{"formula": "Zr3Te4", "sg": "P-3m1", "xc": "r²SCAN+rVV10", "unit cell volume (Z = 1) [Å³]": 185.8, "volume per atom [Å³]": 26.54}
{"formula": "orthorhombic MgPb4Rb2", "sg": "Cmc21", "xc": "PBE", "volume of the unit cell [Å³]": 1241, "number of formula units Z": 4}
{"formula": "tetragonal Bi3FeLa2Rh4", "sg": "P-4m2", "xc": "r²SCAN", "remark": "not the ground state", "cell volume V [Å³]": 221.2, "number of atoms in the cell": 10, "volume per atom [Å³]": 22.12}
{"formula": "trigonal BrCl3H2Y2", "sg": "P3m1", "xc": "r²SCAN+rVV10", "unit-cell volume [Å³]": 161.0, "number of atoms in the cell": 8, "volume per atom [Å³]": 20.13}